DFT results

Compound & Symmetry & Case & lab value & Method & Remark & Result \\
\hline
Ba6 Br3 P1 Rh2 & C2/m, monoclinic & - & - & r2SCAN+rVV10 & - & energy above hull 0.0 meV/atom; cohesive energy 4.10 eV/atom; density 5.13 g/cm³ \\
Al2GeTe & I-42d & electrons & - & HSE06 + spin-orbit coupling & - & Seebeck coefficient at 600 K (doping 1e+18 per cm³) -574 μV/K; Seebeck coefficient at 600 K (doping 1e+19 per cm³) -377 μV/K; Seebeck coefficient at 600 K (doping 1e+20 per cm³) -191 μV/K; Seebeck coefficient at 600 K (doping 1e+21 per cm³) -69 μV/K \\
Au1 La1 Sb2 & P4/nmm, tetragonal & - & - & r2SCAN + spin-orbit coupling & The undoped crystal's own electrons and holes change the coefficient by 10 μV/K or more up to 10²¹ per cm³ at 300 K, up to 10²¹ at 600 K and up to 10²¹ at 900 K, and the second set's often at heavier doping and lower temperature too. Those values, of which some even have their sign reversed, hang on the overlap, and on giving electrons and holes the same relaxation time. r2SCAN can close a real gap. HSE06 gives these bands no gap & undoped Seebeck coefficient (900 K) -26 μV/K \\
Ag1 Ba1 Mg1 Sr1 & Amm2, orthorhombic & - & - & DFT (r2SCAN) & - & volume 38.4 Å³ per atom \\
Ca1 Mg3 O12 Si4 & C2, monoclinic & electrons in the conduction band & - & HSE06 + spin-orbit coupling & - & Seebeck coefficient at 300 K (doping 1e+18 per cm³) -394 μV/K; Seebeck coefficient at 300 K (doping 1e+19 per cm³) -204 μV/K; Seebeck coefficient at 300 K (doping 1e+20 per cm³) -64 μV/K \\
ScNbMoGa & P4mm & +0.5% biaxial strain in the (110) plane & - & DFT (PBEsol) & - & density of states within about 0.2 eV of the Fermi level 0.689 states/eV per atom; mean Fermi velocity 3.119 10⁵ m/s; energy relative to the unstrained cell 0.555 meV/atom; mean in-plane stress, positive in tension 1.021 GPa \\
H1 Mn1 O10 P3 Rb1 & C2/c, monoclinic & - & - & r2SCAN+U & - & mean Bader basin volume (Rb) 28.2 Å³; mean Bader basin volume (Mn) 7.7 Å³; mean Bader basin volume (H) 1.1 Å³; mean Bader basin volume (P) 2.9 Å³; mean Bader basin volume (O) 16.8 Å³ \\
hexagonal GdPdAl & - & - & - & DFT (r2SCAN) & - & bulk modulus 97 GPa \\
Al3 As2 In3 Sb4 & P3m1, trigonal & - & - & hybrid DFT (HSE06) & - & calculated band gap 0.37 eV \\
B4 Cr2 Nb1 & Immm, orthorhombic & - & - & DFT (r2SCAN) & - & nearest neighbours (B–B) 1.78 Å; nearest neighbours (Cr–B) 2.20 Å; nearest neighbours (Nb–B) 2.38 Å \\
Sr2SnS3 & Immm & electrons & - & HSE06 + spin-orbit coupling & - & highest power factor over relaxation time (300 K) 28 ×10¹⁰ W/(m K² s); highest power factor over relaxation time (600 K) 74 ×10¹⁰ W/(m K² s); highest power factor over relaxation time (900 K) 110 ×10¹⁰ W/(m K² s) \\
GaN–a-Zr₀.₉Sn₀.₁O₂ interface & - & - & - & DFT (r2SCAN) & a learned potential made the glass & insulator density 5.40 g/cm³; insulator's optical permittivity 4.48 \\
C2 N3 Nb6 O1 & Cm, monoclinic & -1.2% biaxial strain in the (001) plane & - & PBEsol+DMFT & - & largest lasting moment of a d shell in the paramagnet 0.057 μB; largest instantaneous moment of a d shell 1.635 μB; mass enhancement of the quasiparticles 1.067 \\
Hf5 Zn3 & P4/mmm, tetragonal & -2% biaxial strain in the (001) plane & - & DFT (PBEsol) & - & density of states within about 0.2 eV of the Fermi level 0.637 states/eV per atom; mean in-plane stress, positive in tension -1.404 GPa \\
Ce1 N4 Pu1 Sr2 & P2/m, monoclinic & - & - & DFT (r2SCAN) & - & hole mass (along a) 0.88 m_e; hole mass (along b) 1.2 m_e \\
In3Zr4SnTe4 & P-42m & partner: SrTiO3(001) & - & r2SCAN+rVV10 & - & work of adhesion to SrTiO3(001) by r2SCAN+rVV10 0.55 J/m² \\
MnIn2Ti2S6 & C2/m & - & - & DFT (r2SCAN) & - & field gradient Vzz (Mn) -1.67 ×10²¹ V/m²; field gradient's asymmetry (Mn) 0.69; quadrupole coupling size (Mn) 13.3 MHz; highest NQR line (Mn) 3.72 MHz; field gradient Vzz (In) -3.88 ×10²¹ V/m²; field gradient's asymmetry (In) 0.32 \\
As1 La2 P3 Pd4 & P4̄m2, tetragonal & - & - & DFT (r2SCAN) & - & elastic constant (C11) 182 GPa; elastic constant (C12) 91.1 GPa; elastic constant (C13) 103 GPa; elastic constant (C33) 193 GPa; elastic constant (C44) 59.3 GPa; elastic constant (C66) 35.9 GPa \\
C18H26N4O12Zn & P-1 & - & - & r2SCAN+rVV10 & - & electron density of states mass 11 m_e; effective density of conduction states at 300 K 8.7e+20 per cm³; distance to the next conduction band 0.21 eV; hole mass 27 m_e; hole density of states mass 13 m_e; effective density of valence states at 300 K 1.1e+21 per cm³ \\
Gd5 La3 O12 & I2₁2₁2₁, orthorhombic & - & - & DFT (r2SCAN) & - & mean Bader basin volume (La) 19.5 Å³; mean Bader basin volume (Gd) 15.6 Å³; mean Bader basin volume (O) 16.4 Å³ \\
Hf1 In1 Pt1 Rh1 & F4̄3m, cubic & - & - & hybrid DFT (HSE06) & - & calculated band gap 0.00 eV \\
N2 Nb1 Y1 & P6₃/mmc, hexagonal & - & - & HISS & - & volume 11.9 Å³ per atom \\
Ni3 Sn1 & Pmmn, orthorhombic & - & - & DFT (r2SCAN) & - & elastic constant (C11) 308 GPa; elastic constant (C12) 121 GPa; elastic constant (C13) 140 GPa; elastic constant (C22) 287 GPa; elastic constant (C23) 152 GPa; elastic constant (C33) 268 GPa \\
Ti5Ga2C3 & R-3m & - & - & DFT (r2SCAN) & - & interband ε2 (0.5 eV) 38; interband ε2 (0.75 eV) 26; interband ε2 (1 eV) 20; interband ε2 (1.25 eV) 20; interband ε2 (1.5 eV) 19; interband ε2 (2 eV) 21 \\
N1 V1 Y2 Zn1 & P4/mmm, tetragonal & - & - & DFT (r2SCAN) & - & mean interband ε2 from 800 to 2500 nm 21 \\
Ge1 Pd2 & Pnma, orthorhombic & - & - & DFT (r2SCAN) & - & elastic constant (C44) 49.3 GPa; elastic constant (C55) 30.9 GPa; elastic constant (C66) 82.5 GPa \\
Hf1 Pd2 Sr1 & P4/mmm, tetragonal & - & - & HISS & without LO-TO splitting & top optical phonon 162 cm⁻¹ \\
MgCN2 & P63/mmc & at 600 K & - & DFT (r2SCAN) & - & cubic forces at classical thermal displacements percent of harmonic 21 \\
Ag1 As2 F12 & P1̄, triclinic & - & - & r2SCAN+rVV10 & - & electron mass (at 2° from b) 5.2 m_e; electron mass (at 28° from the normal to the bc plane) 44 m_e \\
Bi1 O8 Sb1 Sc2 & Immm, orthorhombic & - & - & hybrid DFT (HSE06) & - & energy of formation -2.24 eV per atom \\
S1 Si1 Te1 & R3̄m, rhombohedral & +1.5% biaxial strain in the (0001) plane & - & r2SCAN+D3(BJ) & - & lattice constant a 3.566 Å; lattice constant c 37.69 Å; density 4.507 g/cm³; mean distance to the nearest neighbour 2.491 Å; shortest distance from Si to its first shell of neighbours 2.404 Å; longest distance from Si to its first shell of neighbours 2.404 Å \\
rhombohedral EuOF & - & - & EuOF (phase not stated): density 7.37 g/cm³ & DFT (r2SCAN) & - & energy above hull 0.0 meV/atom; cohesive energy 5.59 eV/atom; density 7.37 g/cm³ \\